According to DFT (r2SCAN), Zr$_{5}$N$_{2}$ (C2/c, #15) has a calculated density of 6.62 g/cc, a decomposition energy (negative if stable) of 17 meV atom⁻¹, a cohesive energy of 6.60 eV per atom and a D(E$_{F}$) of 0.58 per eV per atom.